DFT results

[r2SCAN meta-GGA] Hf2TiNi2Pd2As4 [Pm]: energy above the convex hull = 28 meV/atom, crystal binding energy relative to isolated atoms = 5.00 eV/atom, D(E_F) = 0.14 per eV per atom, unrenormalised electronic heat capacity coefficient = 3.6 mJ/(mol K²), calculated density = 9.58 g/cm3, ΔE_f with SOC = -0.782 eV/atom
[r2SCAN meta-GGA] intermetallic Mn2Rh3Pt4 [C2/m]: energy above the convex hull = 54 meV/atom, crystal binding energy relative to isolated atoms = 5.40 eV/atom, D(E_F) = 0.97 per eV per atom, unrenormalised electronic heat capacity coefficient = 20.61 mJ/(mol K²), calculated density = 15.26 g/cm3, ΔE_f with SOC = -0.338 eV/atom
[r2SCAN meta-GGA] intermetallic Mg7Bi [Fm-3m]: energy above the convex hull = 61 meV/atom, crystal binding energy relative to isolated atoms = 1.82 eV/atom, D(E_F) = 0.37 per eV per atom, unrenormalised electronic heat capacity coefficient = 6.88 mJ/(mol K²), calculated density = 3.36 g/cm3, ΔE_f with SOC = -0.030 eV/atom
[r2SCAN meta-GGA] palladium silver selenide Pd12Ag6Se [R-3]: energy above the convex hull = 47 meV/atom, crystal binding energy relative to isolated atoms = 3.68 eV/atom, D(E_F) = 0.78 per eV per atom, unrenormalised electronic heat capacity coefficient = 34.8 mJ/(mol K²), calculated density = 11.14 g/cm3
[r2SCAN meta-GGA] intermetallic BaAg2InGa [Imm2]: energy above the convex hull = 17 meV/atom, crystal binding energy relative to isolated atoms = 2.96 eV/atom, D(E_F) = 0.36 per eV per atom, unrenormalised electronic heat capacity coefficient = 4.25 mJ/(mol K²), calculated density = 7.10 g/cm3
[r2SCAN meta-GGA] GdPd2Si [Pnma]: energy above the convex hull = 0.0 meV/atom, crystal binding energy relative to isolated atoms = 5.18 eV/atom, D(E_F) = 0.40 per eV per atom, unrenormalised electronic heat capacity coefficient = 3.76 mJ/(mol K²), calculated density = 9.28 g/cm3
[r²SCAN+U+rVV10] silver nickel bromide Ag3NiBr8 [C2/m]: energy above the convex hull = 25 meV/atom, D(E_F) = 0.48 per eV per atom, unrenormalised electronic heat capacity coefficient = 13.4 mJ/(mol K²), calculated density = 5.36 g/cm3
[r2SCAN meta-GGA] praseodymium platinum silicide Pr2Pt3Si5 [Ibam] (remark: 4f levels left out): energy above the convex hull = 0.0 meV/atom, D(E_F) = 0.22 per eV per atom, unrenormalised electronic heat capacity coefficient = 5.1 mJ/(mol K²), calculated density = 9.41 g/cm3, ΔE_f with SOC = -1.015 eV/atom
[r2SCAN meta-GGA] Na4Pa3O10 [I4/mmm]: energy above the convex hull = 165 meV/atom, crystal binding energy relative to isolated atoms = 5.97 eV/atom, D(E_F) = 0.45 per eV per atom, unrenormalised electronic heat capacity coefficient = 17.9 mJ/(mol K²), calculated density = 5.67 g/cm3, ΔE_f with SOC = -2.960 eV/atom
[r2SCAN meta-GGA] intermetallic Hf3Rh2Au3 [P-62m]: energy above the convex hull = 34 meV/atom, crystal binding energy relative to isolated atoms = 5.77 eV/atom, D(E_F) = 0.52 per eV per atom, unrenormalised electronic heat capacity coefficient = 9.84 mJ/(mol K²), calculated density = 15.32 g/cm3, ΔE_f with SOC = -0.757 eV/atom
[r2SCAN meta-GGA] intermetallic CaRhSn5 [P4/mmm]: energy above the convex hull = 79 meV/atom, crystal binding energy relative to isolated atoms = 3.74 eV/atom, D(E_F) = 0.31 per eV per atom, unrenormalised electronic heat capacity coefficient = 5.18 mJ/(mol K²), calculated density = 7.19 g/cm3, ΔE_f with SOC = -0.329 eV/atom
[r2SCAN meta-GGA] SrFeZr2N4 [Cmcm]: energy above the convex hull = 0.0 meV/atom, crystal binding energy relative to isolated atoms = 6.00 eV/atom, D(E_F) = 0.27 per eV per atom, unrenormalised electronic heat capacity coefficient = 5.12 mJ/(mol K²), calculated density = 6.07 g/cm3
[r2SCAN meta-GGA] Ag2Zn5Ga5 [C2/m]: energy above the convex hull = 123 meV/atom, crystal binding energy relative to isolated atoms = 2.18 eV/atom, D(E_F) = 0.28 per eV per atom, unrenormalised electronic heat capacity coefficient = 7.9 mJ/(mol K²), calculated density = 7.41 g/cm3
[r2SCAN meta-GGA] Y5In3Al [P63/mcm]: energy above the convex hull = 46 meV/atom, crystal binding energy relative to isolated atoms = 4.03 eV/atom, D(E_F) = 0.60 per eV per atom, unrenormalised electronic heat capacity coefficient = 12.69 mJ/(mol K²), calculated density = 5.54 g/cm3
[r2SCAN meta-GGA] intermetallic Mg3NiIn [C2/m]: energy above the convex hull = 97 meV/atom, crystal binding energy relative to isolated atoms = 2.49 eV/atom, D(E_F) = 0.34 per eV per atom, unrenormalised electronic heat capacity coefficient = 4.05 mJ/(mol K²), calculated density = 3.87 g/cm3
[r2SCAN meta-GGA] intermetallic IrAg2Zn3 [Cmmm]: energy above the convex hull = 72 meV/atom, crystal binding energy relative to isolated atoms = 2.99 eV/atom, D(E_F) = 0.23 per eV per atom, unrenormalised electronic heat capacity coefficient = 3.24 mJ/(mol K²), calculated density = 11.25 g/cm3, ΔE_f with SOC = -0.107 eV/atom
[r2SCAN meta-GGA] Nb4GeC2As [P-6m2]: energy above the convex hull = 3 meV/atom, crystal binding energy relative to isolated atoms = 6.64 eV/atom, D(E_F) = 0.34 per eV per atom, unrenormalised electronic heat capacity coefficient = 6.40 mJ/(mol K²), calculated density = 7.85 g/cm3
[r2SCAN meta-GGA] RuB (ruthenium monoboride) [P6_3/mmc]: energy above the convex hull = 69 meV/atom, crystal binding energy relative to isolated atoms = 6.53 eV/atom, D(E_F) = 0.24 per eV per atom, unrenormalised electronic heat capacity coefficient = 1.12 mJ/(mol K²), calculated density = 9.17 g/cm3
[r2SCAN meta-GGA] Ti6RuRh5 [Immm]: energy above the convex hull = 36 meV/atom, crystal binding energy relative to isolated atoms = 5.92 eV/atom, D(E_F) = 0.84 per eV per atom, unrenormalised electronic heat capacity coefficient = 23.9 mJ/(mol K²), calculated density = 8.49 g/cm3
[r²SCAN+U] Cu2Fe3P6TeO24 [P1]: energy above the convex hull = 63 meV/atom, D(E_F) = 0.30 per eV per atom, unrenormalised electronic heat capacity coefficient = 25.6 mJ/(mol K²), calculated density = 3.71 g/cm3, ΔE_f with SOC = -1.969 eV/atom
[r2SCAN meta-GGA] cerium protactinium oxide CePaO4 [I4_1/amd]: energy above the convex hull = 21 meV/atom, crystal binding energy relative to isolated atoms = 7.57 eV/atom, D(E_F) = 0.32 per eV per atom, unrenormalised electronic heat capacity coefficient = 4.50 mJ/(mol K²), calculated density = 8.79 g/cm3, ΔE_f with SOC = -3.962 eV/atom
[r2SCAN meta-GGA] intermetallic Ag6In2Sn [P-1]: energy above the convex hull = 42 meV/atom, crystal binding energy relative to isolated atoms = 2.81 eV/atom, D(E_F) = 0.25 per eV per atom, unrenormalised electronic heat capacity coefficient = 5.40 mJ/(mol K²), calculated density = 9.58 g/cm3, ΔE_f with SOC = -0.006 eV/atom
[r2SCAN meta-GGA] intermetallic LaY2Ir7Cu2 [R-3m]: energy above the convex hull = 0.0 meV/atom, crystal binding energy relative to isolated atoms = 6.48 eV/atom, D(E_F) = 0.60 per eV per atom, unrenormalised electronic heat capacity coefficient = 17.0 mJ/(mol K²), calculated density = 14.34 g/cm3, ΔE_f with SOC = -0.667 eV/atom
[r2SCAN meta-GGA] intermetallic La2RhAu [R-3m]: energy above the convex hull = 40 meV/atom, crystal binding energy relative to isolated atoms = 5.00 eV/atom, D(E_F) = 0.49 per eV per atom, unrenormalised electronic heat capacity coefficient = 4.64 mJ/(mol K²), calculated density = 8.67 g/cm3, ΔE_f with SOC = -0.811 eV/atom
[r2SCAN meta-GGA] calcium copper gold germanide Ca2CuAu4Ge3 [P-4m2]: energy above the convex hull = 54 meV/atom, crystal binding energy relative to isolated atoms = 3.78 eV/atom, D(E_F) = 0.33 per eV per atom, unrenormalised electronic heat capacity coefficient = 7.9 mJ/(mol K²), calculated density = 9.52 g/cm3, ΔE_f with SOC = -0.463 eV/atom
[r2SCAN meta-GGA] intermetallic Pd6CuZn2 [Fmmm]: energy above the convex hull = 5 meV/atom, crystal binding energy relative to isolated atoms = 3.84 eV/atom, D(E_F) = 0.39 per eV per atom, unrenormalised electronic heat capacity coefficient = 8.37 mJ/(mol K²), calculated density = 10.9 g/cm3
[r2SCAN meta-GGA] intermetallic LaPdAu [Cmcm]: energy above the convex hull = 40 meV/atom, crystal binding energy relative to isolated atoms = 4.67 eV/atom, D(E_F) = 0.43 per eV per atom, unrenormalised electronic heat capacity coefficient = 3.03 mJ/(mol K²), calculated density = 10.63 g/cm3, ΔE_f with SOC = -0.850 eV/atom
[r2SCAN meta-GGA] strontium copper phosphide SrCuP2 [Cmcm]: energy above the convex hull = 90 meV/atom, crystal binding energy relative to isolated atoms = 3.81 eV/atom, D(E_F) = 0.26 per eV per atom, unrenormalised electronic heat capacity coefficient = 2.40 mJ/(mol K²), calculated density = 4.72 g/cm3
[r2SCAN meta-GGA] C14 TiZn2: energy above the convex hull = 0.0 meV/atom, crystal binding energy relative to isolated atoms = 2.83 eV/atom, D(E_F) = 0.47 per eV per atom, unrenormalised electronic heat capacity coefficient = 3.36 mJ/(mol K²), calculated density = 6.70 g/cm3
[r2SCAN meta-GGA] Sc6PTe3Se2 [C2/m]: energy above the convex hull = 20 meV/atom, crystal binding energy relative to isolated atoms = 4.88 eV/atom, D(E_F) = 0.52 per eV per atom, unrenormalised electronic heat capacity coefficient = 14.9 mJ/(mol K²), calculated density = 5.15 g/cm3, ΔE_f with SOC = -1.587 eV/atom
[r2SCAN meta-GGA] Sr10Nb5O14N5 [C2/m]: energy above the convex hull = 100 meV/atom, crystal binding energy relative to isolated atoms = 5.90 eV/atom, D(E_F) = 0.06 per eV per atom, unrenormalised electronic heat capacity coefficient = 4.4 mJ/(mol K²), calculated density = 5.28 g/cm3
[r2SCAN meta-GGA] intermetallic Ti2CrCo [Fm-3m]: energy above the convex hull = 99 meV/atom, crystal binding energy relative to isolated atoms = 4.50 eV/atom, D(E_F) = 1.01 per eV per atom, unrenormalised electronic heat capacity coefficient = 9.52 mJ/(mol K²), calculated density = 6.10 g/cm3